Calculated properties

| compound | space group | functional | result |
|---|---|---|---|
| CGe$_{2}$Si$_{5}$ | P3m1, trigonal | GFN1-xTB (tight binding) | unit cell volume (Z = 1) 161.7 Å³; volume per atom 20.21 Å³ |
| TmNiBeB | P2$_{1}$2$_{1}$2$_{1}$, orthorhombic | GGA-PBE | unit cell volume 196.8 Å³; number of formula units Z 4; volume per atom 12.30 Å³ |